formula, symmetry, system, functional, remark, 900 K Seebeck coefficient when doped to 1e+18 carriers per cubic centimeter [μV K⁻¹], 900 K Seebeck coefficient when doped to 1e+19 carriers per cubic centimeter [μV K⁻¹], 900 K Seebeck coefficient when doped to 1e+20 carriers per cubic centimeter [μV K⁻¹], 900 K Seebeck coefficient when doped to 1e+21 carriers per cubic centimeter [μV K⁻¹]
ordered Ba0.5Sr0.5BiO3, P21, holes, HSE06 + SOC, -, 576, 537, 341, 145
RuSiTi, Pnma, holes, HSE06 + SOC, -, -8, -6, 6, 62
ordered CaSe0.25S0.75, P4/mmm, holes, r2SCAN + SOC, -, 658, 460, 269, 116
Ca2SnTe3, Immm, holes, r2SCAN + SOC, "The undoped crystal's own electrons and holes change the coefficient by 10 μV/K or more up to 10¹⁸ per cm³ at 900 K, and the second set's often at heavier doping and lower temperature too. Those values hang on the gap, and on giving electrons and holes the same relaxation time. r2SCAN usually makes a gap too narrow. HSE06 gives these bands a gap of 1.51 eV", 677, 496, 297, 92